K4OsO4 [No. 12] by r2SCAN => maximum sphere-projected spin moment 0.81 μ_B
Ni2CuSn [No. 59] by r2SCAN => imaginary dielectric function ε2 (interband only) at 0.5 eV 33, imaginary dielectric function ε2 (interband only) at 0.75 eV 13, imaginary dielectric function ε2 (interband only) at 1 eV 13, imaginary dielectric function ε2 (interband only) at 1.25 eV 15, imaginary dielectric function ε2 (interband only) at 1.5 eV 14, imaginary dielectric function ε2 (interband only) at 2 eV 13